Calculated properties

compound & symmetry & case & functional & result \\
\hline
BaZnOTe & P6$_{3}$mc & conduction electrons & HSE06 with spin–orbit coupling & Seebeck coefficient at 900 K (doping 1e+18 per cm³) -566 μV/K; Seebeck coefficient at 900 K (doping 1e+19 per cm³) -372 μV/K; Seebeck coefficient at 900 K (doping 1e+20 per cm³) -206 μV/K; Seebeck coefficient at 900 K (doping 1e+21 per cm³) -100 μV/K \\
ordered Mg$_{0.5}$Cd$_{0.5}$Te$_{0.5}$Se$_{0.5}$ & R3m & conduction electrons & r²SCAN with spin–orbit coupling & Seebeck coefficient at 900 K (doping 1e+18 per cm³) -412 μV/K; Seebeck coefficient at 900 K (doping 1e+19 per cm³) -222 μV/K; Seebeck coefficient at 900 K (doping 1e+20 per cm³) -83 μV/K \\